Calculated properties

Q: What does r²SCAN with HSE06's shift give for a-Si54N36H10 (at.%, 2.268 g/cc) (remark: a learned potential made the glass; this method failed a lab check: refractive index)?
A: The n(633 nm) is 2.806.

Task: estimate the r²SCAN result for Zr2GaAl2 (space group Fdd2).
Answer: worst-axis ρ0λ 30.5 ×10⁻¹⁶ Ω m²

Q: What does r²SCAN give for TmCoGa5 (space group #123)?
A: The mass per unit volume is 8.27 g/cm³, the E_hull (compound itself excluded from the hull) is -9 meV per atom and the electronic DOS g(EF) is 0.25 per eV per atom.

Task: estimate the r²SCAN result for V8Cr2Mn (space group #12).
Answer: principal EFG component Vzz at the Cr site -0.49 ×10²¹ V/m², ηQ(Cr) 0.98, magnitude of the Cr quadrupole coupling constant 1.77 MHz, highest zero-field quadrupole resonance frequency of the Cr nuclei 1.01 MHz, principal EFG component Vzz at the Mn site 0.37 ×10²¹ V/m² and ηQ(Mn) 0.81